Simulation summary

TiW (Amm2) was studied in EAM (force field), where its volume of the unit cell (Z = 8) equals 269.6 Å³ and its volume per atom equals 16.85 Å³.
Within GGA-PBEsol, Sr<sub>2</sub>Bi<sub>2</sub>O<sub>2</sub>Te<sub>3</sub> (C2/m, monoclinic) is found to have a conventional cell volume (18 atoms) of 494.4 Å³.
Within PET-OMat-S+D3(BJ) (machine-learned potential), Sr<sub>4</sub>SeS<sub>3</sub> (Pm-3m, cubic) is found to have a volume of the unit cell of 221.4 Å³, a number of formula units Z of 1 and a volume per atom of 27.68 Å³.
MgBeSn<sub>2</sub>As<sub>4</sub> (I-4, tetragonal) was studied in r2SCAN+rVV10, where its cell volume equals 392.8 Å³ and its number of atoms in the cell equals 16.
CdP4 (P21/c) was studied in HSE06 hybrid DFT, where its unit-cell volume (10 atoms) equals 206.4 Å³ and its volume per atom equals 20.64 Å³.
Ga<sub>4</sub>PSb<sub>2</sub>As (Pm, monoclinic) was studied in PBEsol+D3(BJ), where its unit cell volume (8 atoms) equals 195.9 Å³.
MgPd<sub>3</sub>Cu<sub>2</sub> (P-3m1, trigonal) was studied in GGA-PBEsol, where its volume of the unit cell (Z = 1) equals 81.85 Å³.
KLiHfO<sub>3</sub> (Cmcm, orthorhombic) was studied in r2SCANh, where its cell volume V equals 337.9 Å³ and its number of formula units Z equals 4.
Within GGA-PBEsol, TiZrGe<sub>2</sub>As<sub>2</sub> (P4mm, tetragonal) is found to have a unit cell volume of 103.7 Å³ and a number of atoms in the cell of 6.
Sn<sub>2</sub>ZnBi<sub>2</sub> (I4/mmm, tetragonal) was studied in PET-OMat-S (machine-learned potential), where its volume of the unit cell equals 299.1 Å³ and its number of formula units Z equals 2.
Sr3Ga (P4/mmm) was studied in GGA-PBEsol, where its cell volume equals 157.3 Å³, its number of formula units Z equals 1 and its volume per atom equals 39.32 Å³.
Within rVV10, CdSnO<sub>2</sub> (Cmc2<sub>1</sub>, orthorhombic) is found to have a unit cell volume of 253.8 Å³ and a number of atoms in the cell of 16.